We ran r2SCAN meta-GGA on intermetallic CrNi₃Pt₁₂ (space group P4/mmm, #123) and found that its magnitude of m_s(Cr) with SOC is 3.12 μB and its magnitude of m_s(Ni) with SOC is 1.03 μB.
We ran r2SCAN meta-GGA on Ag2Pt3O8 (space group C2/m) and found that its magnitude of m_s(Ag) with SOC is 0.21 μB and its total spin mag. moment incl. SO coupling is 1.81 μB per formula unit.
When PdInIrO6 (space group P-31c) is calculated with r2SCAN meta-GGA, the magnitude of m_s(Ir) with SOC is 0.66 μB.
We ran r2SCAN meta-GGA on AgCrUS4 (space group Imma) and found that its magnitude of m_s(Cr) with SOC is 2.84 μB, its magnitude of m_s(U) with SOC is 1.81 μB and its total spin mag. moment incl. SO coupling is 4.91 μB per formula unit.
When the lanthanum plutonium oxide La₃PuO₆ (space group R3̄, #148) is calculated with r2SCAN+U, the magnitude of m_s(Pu) with SOC is 4.23 μB and the total spin mag. moment incl. SO coupling is 4.86 μB per formula unit.
When intermetallic YMn₆Ga₂Sn₄ (space group P6/mmm, #191) is calculated with r2SCAN meta-GGA, the magnitude of m_s(Y) with SOC is 0.25 μB, the magnitude of m_s(Mn) with SOC is 3.67 μB and the total spin mag. moment incl. SO coupling is 20.74 μB per formula unit.
We ran r2SCAN meta-GGA on Ba4Ir2O9 (space group P-3m1) and found that its magnitude of m_s(Ir) with SOC is 0.73 μB and its total spin mag. moment incl. SO coupling is 3.63 μB per formula unit.
We ran r2SCAN meta-GGA on intermetallic TiNiPt₆ (space group P4/mmm, #123) and found that its magnitude of m_s(Ni) with SOC is 1.04 μB.
When FrMgVF6 (space group Imma) is calculated with r2SCAN+U, the magnitude of m_s(V) with SOC is 1.52 μB.
We ran r2SCAN meta-GGA on the sodium chromium plutonium sulfide Na₂Cr₂PuS₆ (space group C2/m, #12) and found that its magnitude of m_s(Cr) with SOC is 2.77 μB, its magnitude of m_s(Pu) with SOC is 3.95 μB and its total spin mag. moment incl. SO coupling is 9.84 μB per formula unit.
We ran r2SCAN+U on the barium aluminum uranium oxide Ba₂AlUO₆ (space group Fm3̄m, #225) and found that its magnitude of m_s(U) with SOC is 0.83 μB.
When intermetallic Ni₄RhPt₄ (space group I4/mmm, #139) is calculated with r2SCAN meta-GGA, the magnitude of m_s(Ni) with SOC is 0.97 μB, the magnitude of m_s(Rh) with SOC is 1.02 μB, the magnitude of m_s(Pt) with SOC is 0.37 μB and the total spin mag. moment incl. SO coupling is 6.01 μB per formula unit.